Q: What does r2SCAN+rVV10 give for C11H8IN3O2 [P-1, triclinic]?
A: The nearest neighbours (H–N) is 1.02 Å, the nearest neighbours (H–O) is 1.03 Å, the nearest neighbours (C–H) is 1.08 Å, the nearest neighbours (C–N) is 1.16 Å, the nearest neighbours (C–O) is 1.23 Å and the nearest neighbours (C–C) is 1.38 Å.

Q: What does r2SCAN meta-GGA give for Al3La2Pd [R-3m, rhombohedral]?
A: The unscreened plasma energy of free electrons is 4.32 eV, the least unscreened plasma energy over polarisations is 4.15 eV, the lowest plasmon is 12.89 eV, the plasmonic quality −ε1/ε2 at 633 nm is 0.27, the sunlight absorbed by an opaque piece is 36 % and the daylight through a 10 nm film is 20 %.

Task: estimate the r2SCAN+rVV10 with HSE06 band edges result for HfRu(110) on top of Sc2Te3(001) (remark: this method failed a lab check: a barrier's change between two metals on one substrate).
Answer: electron barrier 0.158 eV and hole barrier 0.170 eV

Q: What does r2SCAN meta-GGA give for YAgGa [P-62m]?
A: The reflectance (450 nm) is 50 %, the reflectance (550 nm) is 49 %, the reflectance (633 nm) is 49 % and the reflectance (650 nm) is 50 %.

Q: What does DFT (PBEsol) give for IrKS2 [P63/mmc, hexagonal]?
A: The bulk modulus is 76 GPa.

Task: estimate the r2SCAN meta-GGA result for Au4Mg3Pd [P4/mmm, tetragonal].
Answer: field gradient Vzz (Pd) -2.79 ×10²¹ V/m², field gradient's asymmetry (Pd) 0.00, quadrupole coupling size (Pd) 44.6 MHz and highest NQR line (Pd) 13.4 MHz

Q: What does DFT (PBEsol) give for AgNi2Sb [P4/mmm, tetragonal]?
A: The elastic constant C13 is 145.2 GPa, the elastic constant C33 is 165.4 GPa, the elastic constant C44 is 68.22 GPa, the Poisson's ratio (Hill average) is 0.392, the longitudinal speed of sound in a polycrystal is 4.456 km/s and the transverse speed of sound in a polycrystal is 1.882 km/s.

Task: estimate the HSE06 hybrid DFT result for PSe3Zr3 [P21/m, monoclinic].
Answer: theoretical band gap 0.00 eV